{"formula": "Mg2RhGe", "sg": "R3m", "xc": "DFT-r2SCAN", "volume of the conventional unit cell (hexagonal axes) [Å³]": 212.6, "number of atoms in the cell": 12}
{"formula": "YScTa₂O₈", "sg": "No. 3", "xc": "DFT-r2SCAN", "volume of the conventional unit cell [Å³]": 146.8, "number of atoms in the cell": 12, "volume per atom [Å³]": 12.24}
{"formula": "InGaP2", "sg": "Cm", "xc": "DFT-PBE", "volume of the conventional unit cell [Å³]": 376.3, "number of formula units Z": 4}
{"formula": "Ca3NP", "sg": "Pm-3m", "xc": "DFT-PBE", "volume of the conventional unit cell (5 atoms) [Å³]": 105.4}
{"formula": "CaYPdPt", "sg": "No. 38", "xc": "DFT-r2SCAN", "volume of the conventional unit cell [Å³]": 180.1, "number of atoms in the cell": 8}
{"formula": "La₂BiGaBr₃", "sg": "No. 123", "xc": "PET-OMAD-S (machine-learned potential)", "volume of the conventional unit cell (7 atoms) [Å³]": 227.0, "volume per atom [Å³]": 32.42}
{"formula": "InAu₃Sb", "sg": "No. 59", "xc": "DFT-PBEsol", "volume of the conventional unit cell [Å³]": 207.3, "number of formula units Z": 2, "volume per atom [Å³]": 20.73}
{"formula": "MoCrGaC", "sg": "No. 164", "xc": "PET-OMat-S (machine-learned potential)", "volume of the conventional unit cell [Å³]": 98.89, "number of formula units Z": 2}
{"formula": "TiPtGa", "sg": "No. 194", "xc": "DFT-r2SCAN", "volume of the conventional unit cell (Z = 2) [Å³]": 91.68}
{"formula": "Gd2CCl", "sg": "P63/mmc", "xc": "DFT-r2SCAN", "volume of the conventional unit cell (8 atoms) [Å³]": 162.2}
{"formula": "Sr₁₅Sn(CN₂)₁₆", "sg": "No. 160", "xc": "B3LYP", "volume of the conventional unit cell (hexagonal axes) [Å³]": 3385, "number of formula units Z": 3}
{"formula": "Mg₂CoIr₅B₂", "sg": "No. 127", "xc": "DFT-r2SCAN", "volume of the conventional unit cell [Å³]": 255.6, "number of formula units Z": 2, "volume per atom [Å³]": 12.78}
{"formula": "NaAuH₂", "sg": "No. 166", "xc": "DFT-PBEsol", "volume of the conventional unit cell (hexagonal axes, Z = 3) [Å³]": 168.0}
{"formula": "La₂Au", "sg": "No. 62", "xc": "DFT-r2SCAN", "volume of the conventional unit cell [Å³]": 367.3, "number of formula units Z": 4}
{"formula": "half-Heusler TiCoAs", "xc": "DFT-r2SCAN", "volume of the conventional unit cell [Å³]": 172.4, "number of formula units Z": 4, "volume per atom [Å³]": 14.37}
{"formula": "HfNi₄Ge₂", "sg": "No. 136", "xc": "DFT-PBE", "volume of the conventional unit cell [Å³]": 186.8, "number of atoms in the cell": 14}
{"formula": "Cd3BeSe4", "sg": "R3m", "xc": "DFT-HSE06", "volume of the conventional unit cell (hexagonal axes, 24 atoms) [Å³]": 622.1, "volume per atom [Å³]": 25.92}
{"formula": "Ag₃W", "sg": "No. 225", "xc": "EAM (force field)", "volume of the conventional unit cell (Z = 4) [Å³]": 275.6}
{"formula": "CoNiIn3", "sg": "C222", "xc": "DFT-r2SCAN", "volume of the conventional unit cell [Å³]": 1078, "number of atoms in the cell": 60, "volume per atom [Å³]": 17.96}
{"formula": "Ta4ZnPd5", "sg": "Cmmm", "xc": "HSE12", "volume of the conventional unit cell (20 atoms) [Å³]": 316.6}
{"formula": "Sr₂In₃N₂", "sg": "No. 12", "xc": "DFT-r2SCAN", "volume of the conventional unit cell (Z = 4) [Å³]": 598.4}
{"formula": "Fe₃₂O₃₅", "sg": "No. 1", "xc": "r²SCAN+U", "volume of the conventional unit cell (67 atoms) [Å³]": 702.8, "volume per atom [Å³]": 10.49}
{"formula": "Sc₄Ir₂CuAgAl₈", "sg": "No. 8", "xc": "DFT-PBEsol", "volume of the conventional unit cell [Å³]": 540.3, "number of formula units Z": 2, "volume per atom [Å³]": 16.88}
{"formula": "TiTe₂", "sg": "No. 166", "xc": "optB86b-vdW", "volume of the conventional unit cell (hexagonal axes, 9 atoms) [Å³]": 247.0}